First-principles data

* thulium borate [No. 63]: DFT (r2SCAN) unit cell volume (Z = 12) 625.2 Å³
* monoclinic Cu2S3Si [No. 9]: DFT (PBEsol) unit cell volume 413.1 Å³, number of atoms in the cell 24, volume per atom 17.21 Å³
* chalcopyrite copper indium sulfide: DFT (PBE) unit cell volume 349.6 Å³, number of atoms in the cell 16, volume per atom 21.85 Å³
* Al2FeRu [No. 139]: DFT (r2SCAN) unit cell volume (Z = 4) 205.1 Å³
* FeSi-type osmium monosilicide [No. 198]: AM05 unit cell volume (Z = 4) 106.1 Å³
* Mg2TiSiN4 [Pmc21]: TM unit cell volume (Z = 2) 182.0 Å³
* Hf2S4Se6Sn3 [No. 156]: PET-OMat-S+D3(BJ) (machine-learned potential) unit cell volume (Z = 1) 360.3 Å³
* Pt2SiTm [No. 62]: DFT (r2SCAN) unit cell volume (16 atoms) 271.7 Å³, volume per atom 16.98 Å³
* ZrCoZn5 [P4/mmm]: PET-OMat-S (machine-learned potential) unit cell volume (7 atoms) 113.2 Å³
* Si5GeC4 [Imm2]: PET-OMat-S (machine-learned potential) unit cell volume 241.6 Å³, number of formula units Z 2
* Bi2Na2O3S [No. 44]: DFT (r2SCAN) unit cell volume (Z = 2) 322.4 Å³, volume per atom 20.15 Å³
* S3Sb4Te3 [No. 8]: DFT (PBEsol) unit cell volume 551.0 Å³, number of formula units Z 2
* NbSe8V3 [No. 12]: DFT (PBEsol) unit cell volume (Z = 2) 458.7 Å³, volume per atom 19.11 Å³
* P4PdSi3 [No. 121]: DFT (PBEsol) unit cell volume (16 atoms) 291.6 Å³
* NbOsSn [No. 216]: DFT (r2SCAN) unit cell volume (12 atoms) 241.2 Å³, volume per atom 20.10 Å³
* AlFePt2 [No. 139]: DFT (r2SCAN) unit cell volume 114.0 Å³, number of formula units Z 2
* Fe5Pt4 [No. 139]: PET-OMat-S (machine-learned potential) unit cell volume (Z = 2) 226.5 Å³
* N3Ti2Zr [No. 164]: DFT (r2SCAN) unit cell volume (Z = 1) 62.06 Å³, volume per atom 10.34 Å³
* Ta9Pt2C8 [R-3m]: DFT (r2SCAN) unit cell volume (hexagonal axes) 686.3 Å³, number of atoms in the cell 57
* bismuth sodium titanate [No. 146]: DFT (r2SCAN) unit cell volume (hexagonal axes) 352.6 Å³, number of formula units Z 3, volume per atom 11.75 Å³
* Ag2Se2Sr [No. 164]: DFT (r2SCAN) unit cell volume 124.2 Å³, number of formula units Z 1
* F2Se4Zn5 [No. 141]: r2SCAN+rVV10 unit cell volume 876.9 Å³, number of atoms in the cell 44
* O5RbRuSr2 [No. 71]: DFT (r2SCAN) unit cell volume 276.7 Å³, number of atoms in the cell 18, volume per atom 15.37 Å³
* potassium tetraselenoantimonate [No. 161]: DFT (PBE) unit cell volume (hexagonal axes, Z = 6) 1637 Å³